DFT results

HfZrN (P3m1), (10-10) surface, ending in Zr over N by DFT-r2SCAN → electron work function 3.7 eV
La2Ga2Se(01-18) (R-3m) by r2SCAN+D4 → electron work function 3.3 eV
FeRu(211) (Pm-3m) by DFT-r2SCAN → electron work function 4.4 eV
Ho2Pd2In(201) (P4/mbm), Pd-terminated, with Ho beneath by DFT-r2SCAN → electron work function 3.6 eV
Cu3Sn(130) (Cmcm), terminated by a half layer of Sn, with Cu beneath by DFT-r2SCAN → electron work function 4.5 eV
Zr2FeSi2 (P4/mbm), (100) surface, 9.2 Å film by DFT-r2SCAN → electron work function 3.7 eV
Y3Ir2PdIn2Sn(011) (Amm2), In-terminated, with Ir beneath by DFT-r2SCAN → electron work function 4.2 eV
MgNiIr(011) (Imma), terminated by a half layer of Mg, with Ni2Ir beneath by DFT-r2SCAN → electron work function 4.0 eV